r²SCAN gives orthorhombic CoRhAs$_2$ (Pmn2$_1$) a unit cell volume of 115.8 Å³, a number of formula units Z of 2 and a volume per atom of 14.48 Å³.
MEAM (force field) predicts that tetragonal Mn$_{14}$FeCo (P4/mmm) has a unit-cell volume of 196.9 Å³, a number of formula units Z of 1 and a volume per atom of 12.31 Å³.
HSE06+D3(BJ) predicts that hexagonal HfSeTe (P6$_3$mc) has a volume of the unit cell of 159.4 Å³, a number of atoms in the cell of 6 and a volume per atom of 26.56 Å³.
rev-vdW-DF2 predicts that GeBr4 (P21/c) has a cell volume V (20 atoms) of 685.6 Å³.
r²SCAN+rVV10 gives tetragonal LaZrSb (I4/mmm) a unit cell volume of 336.5 Å³ and a number of formula units Z of 4.
GGA-PBE gives monoclinic Nb$_3$W$_3$C$_5$ (Cm) a volume of the conventional unit cell (22 atoms) of 258.3 Å³.
r²SCAN+D3(BJ) predicts that Ag6Cu3Al5Sn (Fmm2) has a conventional cell volume of 951.7 Å³ and a number of atoms in the cell of 60.
GGA-PBEsol predicts that orthorhombic Nb$_4$Ga$_3$Al (Pmm2) has a unit cell volume of 130.0 Å³ and a number of atoms in the cell of 8.
GGA-PBE predicts that monoclinic Sn$_2$GeSi$_5$ (Pm) has a unit cell volume of 194.7 Å³ and a number of atoms in the cell of 8.
GGA-PBEsol predicts that monoclinic AgAuBi$_2$O$_4$ (C2/m) has a unit cell volume (Z = 2) of 283.9 Å³.
GGA-PBEsol gives tetragonal VPd$_7$ (I4/mmm) a unit cell volume of 228.3 Å³ and a number of atoms in the cell of 16.
GGA-PBEsol predicts that rhombohedral GaB$_4$As$_3$P$_2$ (R3m) has a volume of the unit cell (hexagonal axes, 30 atoms) of 427.5 Å³ and a volume per atom of 14.25 Å³.